Calculated properties

Crystal	Space group	System	Method	Result
Al₆RhBa	P4/mmm	-	SOGGA	density of states within about 0.2 eV of the Fermi level 0.367 states/eV per atom
RbGeCl₃	P2₁/m	conduction-band electrons	r²SCAN+SOC	Seebeck coefficient at 300 K (doping 1e+18 per cm³) -616 μV/K; Seebeck coefficient at 300 K (doping 1e+19 per cm³) -419 μV/K; Seebeck coefficient at 300 K (doping 1e+20 per cm³) -230 μV/K; Seebeck coefficient at 300 K (doping 1e+21 per cm³) -101 μV/K